According to PBEsol+DMFT, the CoSe2(001) surface (space group Fd-3m, #227) (7.2 Å film) has a Sommerfeld coefficient γ of 8.040 mJ/(mol K²).
At the r²SCAN level, Cu2InSeS2 (space group Cc, #9) shows a hull distance of 5 meV/atom, a cohesive energy of 3.61 eV/atom, an electronic density of states at the Fermi level N(EF) of 0.48 per eV per atom, a γ_band of 6.84 mJ/(mol K²) and a mass per unit volume of 5.13 g/cc.
According to r²SCAN, BaMg3Si2 (space group C2/m, #12) has a hull distance of 50 meV/atom, a cohesive energy of 3.05 eV/atom, an electronic density of states at the Fermi level N(EF) of 0.33 per eV per atom, a γ_band of 4.74 mJ/(mol K²) and a mass per unit volume of 3.06 g/cc.
According to r²SCAN, NbFe2Pt8 (space group C2/m, #12) has a hull distance of 37 meV/atom, a cohesive energy of 5.98 eV/atom, an electronic density of states at the Fermi level N(EF) of 0.66 per eV per atom, a γ_band of 17.2 mJ/(mol K²), a mass per unit volume of 17.72 g/cc and a ΔHf (incl. SOC) of -0.401 eV/atom.
At the r²SCAN level, CaYIn2 (space group P4/mmm, #123) shows a hull distance of 11 meV/atom, a cohesive energy of 3.34 eV/atom, an electronic density of states at the Fermi level N(EF) of 0.49 per eV per atom, a γ_band of 4.60 mJ/(mol K²) and a mass per unit volume of 5.47 g/cc.
According to r²SCAN+U, SrNi2TeO6 (space group R3, #146) has a CV at 50 K of 28 J/(mol K), a CV at 100 K of 79 J/(mol K), a CV at 200 K of 153 J/(mol K), a CV at 298 K of 192 J/(mol K), a CV at 600 K of 232 J/(mol K) and a CV at 1000 K of 243 J/(mol K).
According to r²SCAN, Ti32Zr26W24B18 metallic glass (at.%) (remark: a learned potential made the glass) has a vibrational entropy at 300 K of 3.63 k_B per atom and a zero point energy EZP of 41.6 meV/atom.
According to r²SCAN, TaNbW4 (space group P-3m1) has a hull distance of 19 meV/atom, a cohesive energy of 7.78 eV/atom, an electronic density of states at the Fermi level N(EF) of 0.41 per eV per atom, a γ_band of 5.76 mJ/(mol K²), a mass per unit volume of 16.97 g/cc and a ΔHf (incl. SOC) of -0.066 eV/atom.
According to r²SCAN+rVV10, CdI2-type HfSe2 has a mass density at 300 K of 7.29 g/cc, a static-lattice bulk modulus of 28 GPa, a bulk modulus K at T = 0 K of 28 GPa, a bulk modulus K at T = 300 K of 25 GPa, a heat capacity at constant pressure (T = 300 K) of 72.3 J/(mol K) and a heat capacity per unit mass at 300 K of 0.215 J/(g K). As measured, HfSe2 (P-3m1) has a density of 7.46 g/cm³.
At the r²SCAN level, TiW3 (space group Fm-3m, #225) shows a lowest Γ-point phonon frequency excluding acoustic modes (imaginary reported as negative) of 159.8 cm-1, a linear CTE α_avg (300 K) of 5.299 ppm/K, a Grüneisen constant γ at 300 K of 1.668, a Cp at 300 K of 96.16 J/(mol K) and an entropy at 298.15 K of 127.00 J/(mol K).
At the PBEsol+DMFT level, TiAg (space group Pmma, #51) (-1.2% biaxial strain in the (010) plane) shows a Sommerfeld coefficient γ of 14.824 mJ/(mol K²).
At the PBEsol+DMFT level, C14 Laves phase TaCo2 (+4.5% uniaxial strain along [11-20]) shows a Sommerfeld coefficient γ of 14.292 mJ/(mol K²).
At the r²SCAN level, Hf2ZrIn (space group P4/mmm, #123) shows a hull distance of 6 meV/atom, a cohesive energy of 5.42 eV/atom, an electronic density of states at the Fermi level N(EF) of 0.75 per eV per atom, a γ_band of 7.12 mJ/(mol K²), a mass per unit volume of 10.75 g/cc and a ΔHf (incl. SOC) of -0.217 eV/atom.
At the r²SCAN level, Mg3Si2 (space group P43212, #96) shows a hull distance of 175 meV/atom, a cohesive energy of 2.90 eV/atom, an electronic density of states at the Fermi level N(EF) of 0.26 per eV per atom, a γ_band of 3.05 mJ/(mol K²) and a mass per unit volume of 2.29 g/cc.
According to PBEsol+DMFT, CoNi3GeSi3 (space group R3, #146) (+1.5% biaxial strain in the (0001) plane) has a Sommerfeld coefficient γ of 6.872 mJ/(mol K²).
According to PBEsol+DMFT, TaWMoCo5 (space group Amm2) has a Sommerfeld coefficient γ of 34.912 mJ/(mol K²).
At the PBEsol+DMFT level, VNi2Ga (space group Fm-3m) shows a Sommerfeld coefficient γ of 10.060 mJ/(mol K²).
At the r²SCAN level, BaMgAg4In2 (space group R-3m, #166) shows a hull distance of 93 meV/atom, a cohesive energy of 2.72 eV/atom, an electronic density of states at the Fermi level N(EF) of 0.46 per eV per atom, a γ_band of 8.56 mJ/(mol K²) and a mass per unit volume of 7.19 g/cc.
At the r²SCAN level, MnRh2Te2Se2 (space group C2/m, #12) shows a hull distance of 46 meV/atom, a cohesive energy of 3.94 eV/atom, an electronic density of states at the Fermi level N(EF) of 0.07 per eV per atom, a γ_band of 1.19 mJ/(mol K²), a mass per unit volume of 7.39 g/cc and a ΔHf (incl. SOC) of -0.548 eV/atom.
According to r²SCAN, BaGa2SiS6 (space group P1, #1) has a lattice vibrational entropy at 50 K of 38 J/(mol K), a lattice vibrational entropy at 100 K of 103 J/(mol K), a lattice vibrational entropy at 200 K of 214 J/(mol K), a lattice vibrational entropy at 298 K of 296 J/(mol K), a lattice vibrational entropy at 600 K of 458 J/(mol K) and a lattice vibrational entropy at 1000 K of 583 J/(mol K).
According to r²SCAN, Li5ThO5 (space group C2/m) has a hull distance of 192 meV/atom, a cohesive energy of 4.86 eV/atom, an electronic density of states at the Fermi level N(EF) of 0.25 per eV per atom, a γ_band of 6.4 mJ/(mol K²), a mass per unit volume of 4.33 g/cc and a ΔHf (incl. SOC) of -2.329 eV/atom.
At the r²SCAN level, YNi5 (space group P6/mmm, #191) shows a heat capacity at constant pressure (T = 300 K) of 144.6 J/(mol K), a heat capacity per unit mass at 300 K of 0.379 J/(g K) and an electronic specific heat Cel of 3.0 J/(mol K).
At the PBEsol level, orthorhombic InS (space group Pnnm, #58) shows a lowest Γ-point phonon frequency excluding acoustic modes (imaginary reported as negative) of 41.52 cm-1, a linear CTE α_avg (300 K) of 3.309 ppm/K, a Grüneisen constant γ at 300 K of 0.148, a Cp at 300 K of 46.56 J/(mol K) and an entropy at 298.15 K of 71.12 J/(mol K). As measured, it has a heat capacity of 11.502 cal/(mol K) (298 K) and a standard entropy of 67 J/(mol K) (298.15 K).
At the r²SCAN level, Mg14HfZn (space group P-6m2) shows a hull distance of 73 meV/atom, a cohesive energy of 1.94 eV/atom, an electronic density of states at the Fermi level N(EF) of 0.44 per eV per atom, a γ_band of 16.5 mJ/(mol K²), a mass per unit volume of 2.79 g/cc and a ΔHf (incl. SOC) of 0.042 eV/atom.